First-principles data

* La3SnN (Pm-3m): DFT-r2SCAN lowest principal value of ρe-ph at 300 K from the r2SCAN functional 44.21 micro-ohm cm
* Ta3Hf3Ge2Si (P4/nmm): DFT-PBE crystal density 12.60 g/cm3, cohesive energy Ec 6.76 eV/atom, electronic density of states at the Fermi level N(EF) 0.38 per eV per atom
* Al2PtHf6 (P-62m): DFT-r2SCAN net magnetic moment μ 0.00 Bohr magnetons per atom
* Cu3Au-type Cu3Pd, (001) in-plane biaxial strain of -0.8%: DFT-r2SCAN lowest ω_opt(Γ) (< 0 if imaginary) 145.7 1/cm